## Th2Mn2Ge2C (C2/m)
r2SCAN results
barycentre of the filled part of the Ge 4s band referenced to the Fermi energy: -8.87 eV
Ge 4p electron count per atom (filled states): 3.1
barycentre of the filled part of the Ge 4p band referenced to the Fermi energy: -2.75 eV
C 2p electron count per atom (filled states): 3.3
barycentre of the filled part of the C 2p band referenced to the Fermi energy: -3.26 eV

## Cs2RhNp2Se6 (P-1)
r2SCAN+rVV10 results
barycentre of the filled part of the Np 5f band referenced to the Fermi energy: -0.98 eV
Se 4p electron count per atom (filled states): 4.6
barycentre of the filled part of the Se 4p band referenced to the Fermi energy: -2.84 eV

## Na2UTi2Te6 (C2/m)
r2SCAN+rVV10 results
barycentre of the filled part of the Te 5s band referenced to the Fermi energy: -11.10 eV
Te 5p electron count per atom (filled states): 4.6
barycentre of the filled part of the Te 5p band referenced to the Fermi energy: -2.71 eV

## AuSn5Se4 (I4/mmm)
r2SCAN+rVV10 results
barycentre of the filled part of the Se 4p band referenced to the Fermi energy: -3.75 eV

## monoclinic MnAgP2Se6 (C2)
r2SCAN+rVV10 results
barycentre of the filled part of the Se 4p band referenced to the Fermi energy: -3.12 eV

## tetragonal FeScBC (P4/nmm)
r2SCAN results
barycentre of the filled part of the C 2p band referenced to the Fermi energy: -3.17 eV

## orthorhombic HgSnSe (mercury tin selenide) (Cmcm)
r2SCAN+rVV10 results
barycentre of the filled part of the Se 4p band referenced to the Fermi energy: -3.15 eV

## monoclinic RaYbAgS3 (radium ytterbium silver sulfide) (C2/m)
r2SCAN results
barycentre of the filled part of the S 3p band referenced to the Fermi energy: -2.16 eV